| formula | symmetry | case | method | entropy at 298.15 K [J/(mol K)] | measured |
|---|---|---|---|---|---|
| wurtzite BP | P63mc | at 16 GPa | PET-OMAD-S (machine-learned potential) | 20.30 | BP (zincblende, F-43m) at ambient pressure: standard entropy = 26.8 J/(mol K) (298.15 K) |
| Al2PN | R3m | - | PET-OMAD-S (machine-learned potential) | 66.88 | - |
| BaMg2Sb2 | P-3m1 | - | GGA-PBEsol | 195.10 | - |
| WCu | P4/nmm | - | GGA-PBEsol | 70.66 | - |
| delafossite CuGaO2 | R-3m | - | PET-OMAD-S (machine-learned potential) | 85.80 | standard entropy = 83.3 J/(mol K) (298 K) |
| ordered Ge0.75Si0.25 | P-4m2, No. 115 | - | PET-OMAD-S (machine-learned potential) | 29.45 | - |
| AlB2-type HfB2 | - | - | GGA-PBEsol | 41.58 | standard entropy = 10.2 cal/(mol K) (298 K) |
| CaCN2 | R-3m, No. 166 | - | PET-OMAD-S (machine-learned potential) | 73.40 | standard entropy = 81.6 J/(mol K) (F5_1, 298 K) |